First-principles data

According to HSE06+D3, IrV2O7 (No. 205) has a volume of the conventional unit cell (40 atoms) of 616.0 Å³ and a volume per atom of 15.40 Å³.